compound, symmetry, theory, result
TiRu5Si4, P4/mmm, DFT (r2SCAN), volume of the unit cell (10 atoms) 127.6 Å³
Ga3P2Sb, I-4m2, DFT (r2SCAN), unit cell volume 276.7 Å³; number of atoms in the cell 12
Cu4Se3, No. 141, DFT (r2SCAN), unit cell volume (28 atoms) 625.7 Å³
VMo, Imma, r2SCAN+SOC, unit-cell volume (Z = 4) 114.8 Å³
GaRh2Ti, No. 139, HISS, volume of the conventional unit cell 110.0 Å³; number of formula units Z 2
Nb2Si2CN, No. 99, DFT (PBEsol), volume of the conventional unit cell (6 atoms) 68.45 Å³; volume per atom 11.41 Å³
Nb8CuNi3In12, R-3m, DFT (PBEsol), unit cell volume (hexagonal axes) 1288 Å³; number of atoms in the cell 72; volume per atom 17.89 Å³
half-Heusler CdLiN, -, DFT (PBEsol), cell volume 149.6 Å³; number of atoms in the cell 12
InHg2KBr8, No. 2, r2SCAN+rVV10, unit cell volume (12 atoms) 387.7 Å³; volume per atom 32.31 Å³
PbCs4Si3, No. 218, hybrid DFT (HSE06), unit cell volume (Z = 8) 2738 Å³; volume per atom 42.78 Å³
Ti2NbIn, Fm-3m, PET-OMAD-S (machine-learned potential), volume of the conventional unit cell (Z = 4) 278.6 Å³
CaCuZnP2, P3m1, DFT (r2SCAN), unit cell volume 90.55 Å³; number of formula units Z 1; volume per atom 18.11 Å³
MnCu2F6, No. 12, PET-OMat-S (machine-learned potential), volume of the unit cell (Z = 2) 220.9 Å³
Chevrel-phase Mo3S4, -, r2SCAN+rVV10, unit cell volume (hexagonal axes) 796.7 Å³; number of formula units Z 6
RuZr6Si2, No. 189, r2SCAN-L, unit cell volume (9 atoms) 177.8 Å³; volume per atom 19.75 Å³
UPaCe2N4, No. 10, DFT (r2SCAN), unit cell volume (Z = 1) 125.5 Å³; volume per atom 15.69 Å³
BeFrCl3, No. 12, r2SCAN+rVV10, cell volume V 573.4 Å³; number of formula units Z 4; volume per atom 28.67 Å³
LuScMgGe2, No. 65, SevenNet-l3i5 (machine-learned potential), conventional cell volume 409.2 Å³; number of formula units Z 4; volume per atom 20.46 Å³
NbAl12, Im-3, DFT (PBEsol), cell volume V 441.2 Å³; number of atoms in the cell 26; volume per atom 16.97 Å³
VMoP2, P63/mmc, DFT (r2SCAN), unit cell volume 110.7 Å³; number of atoms in the cell 8
VSbO5, C2/c, DFT (r2SCAN), unit cell volume (Z = 4) 402.9 Å³; volume per atom 14.39 Å³
Ca2Mg2SiGe, Imma, DFT (PBEsol), volume of the conventional unit cell 552.1 Å³; number of formula units Z 4; volume per atom 23.01 Å³
CoFe2, No. 67, DFT (PBE), conventional cell volume 138.5 Å³; number of atoms in the cell 12
B5N4Sb, No. 82, DFT (PBEsol), volume of the conventional unit cell 157.1 Å³; number of atoms in the cell 20